Computed values

## ScRhSn (Pnma)
PBEsol+DMFT results
electronic heat capacity coefficient γ: 2.442 mJ/(mol K²)

## AgTeO$_3$ (P2$_1$/m)
r²SCAN results
isochoric heat capacity (50 K): 29.5 J/(mol K)
isochoric heat capacity (100 K): 53.0 J/(mol K)
isochoric heat capacity (200 K): 84.0 J/(mol K)
isochoric heat capacity (298 K): 100.0 J/(mol K)
isochoric heat capacity (600 K): 117.0 J/(mol K)
isochoric heat capacity (1000 K): 122.0 J/(mol K)

## (101)-oriented Ti$_2$TaNi$_2$Al$_5$ surface (P4/mbm), thickness t = 5.3 Å
PBEsol+DMFT results
electronic heat capacity coefficient γ: 23.10 mJ/(mol K²)

## Ba4SeS3 (P2/m)
r2SCAN+rVV10 results
vibrational entropy (50 K): 46.4 J/(mol K)
vibrational entropy (100 K): 128.8 J/(mol K)
vibrational entropy (200 K): 246.4 J/(mol K)
vibrational entropy (298 K): 322.4 J/(mol K)
vibrational entropy (600 K): 459.2 J/(mol K)
vibrational entropy (1000 K): 560.0 J/(mol K)

## YAg$_3$Sc$_2$Se$_6$ (C2/m)
r²SCAN results
vibrational entropy (50 K): 109 J/(mol K)
vibrational entropy (100 K): 241 J/(mol K)
vibrational entropy (200 K): 420 J/(mol K)
vibrational entropy (298 K): 534 J/(mol K)
vibrational entropy (600 K): 739 J/(mol K)
vibrational entropy (1000 K): 892 J/(mol K)

## CuH$_{10}$C$_{10}$P$_2$O$_2$I (C2)
r2SCAN+rVV10 results
vibrational entropy (50 K): 62 J/(mol K)
vibrational entropy (100 K): 140 J/(mol K)
vibrational entropy (200 K): 263 J/(mol K)
vibrational entropy (298 K): 361 J/(mol K)
vibrational entropy (600 K): 614 J/(mol K)
vibrational entropy (1000 K): 858 J/(mol K)

## Sc$_2$Zr$_4$Sn$_3$N$_3$ (C2/c)
r²SCAN results
energy above hull: 82 meV/atom
cohesive energy: 5.87 eV/atom
states at Fermi level: 0.41 per eV per atom
unenhanced Sommerfeld coefficient: 11.5 mJ/(mol K²)
density: 6.87 g/cm³
formation energy with spin-orbit coupling: -1.288 eV/atom

## W$_2$VMoS$_2$Te$_5$Se (P1)
PBEsol+DMFT results
remark: doubtful: the k-mesh, or the interpolation on it, may be too coarse
electronic heat capacity coefficient γ: 20.75 mJ/(mol K²)

## Sc$_2$WC$_3$ (Pbam)
r²SCAN results
energy above hull: 92 meV/atom
cohesive energy: 6.94 eV/atom
states at Fermi level: 0.34 per eV per atom
unenhanced Sommerfeld coefficient: 4.86 mJ/(mol K²)
density: 7.16 g/cm³
formation energy with spin-orbit coupling: -0.456 eV/atom

## Mg3GaAl (Immm)
r²SCAN results
energy above hull: 69 meV/atom
cohesive energy: 2.35 eV/atom
states at Fermi level: 0.32 per eV per atom
unenhanced Sommerfeld coefficient: 3.75 mJ/(mol K²)
density: 2.79 g/cm³

## TiMnCoGa (F$\bar{4}$3m), (001)-plane biaxial strain: -1.6%
PBEsol+DMFT results
electronic heat capacity coefficient γ: 43.68 mJ/(mol K²)

## AgZn$_{15}$ (P$\bar{6}$m2)
r²SCAN results
energy above hull: 5 meV/atom
cohesive energy: 1.57 eV/atom
states at Fermi level: 0.17 per eV per atom
unenhanced Sommerfeld coefficient: 6.2 mJ/(mol K²)
density: 7.93 g/cm³

## Hf$_3$Co$_8$Cu (R3m)
PBEsol+DMFT results
electronic heat capacity coefficient γ: 44.87 mJ/(mol K²)

## La2NiGe2 (C2/m)
r²SCAN results
energy above hull: 23 meV/atom
cohesive energy: 4.88 eV/atom
states at Fermi level: 0.37 per eV per atom
unenhanced Sommerfeld coefficient: 4.35 mJ/(mol K²)
density: 6.83 g/cm³

## GaAlSe3 (Cc)
r2SCAN+rVV10 results
isochoric heat capacity (50 K): 39.0 J/(mol K)
isochoric heat capacity (100 K): 74.0 J/(mol K)
isochoric heat capacity (200 K): 104.5 J/(mol K)
isochoric heat capacity (298 K): 114.5 J/(mol K)
isochoric heat capacity (600 K): 122.0 J/(mol K)
isochoric heat capacity (1000 K): 123.5 J/(mol K)

## Nb$_4$Mo$_3$Cr (P4/mmm)
r²SCAN results
energy above hull: 68 meV/atom
cohesive energy: 5.80 eV/atom
states at Fermi level: 0.72 per eV per atom
unenhanced Sommerfeld coefficient: 13.60 mJ/(mol K²)
density: 9.07 g/cm³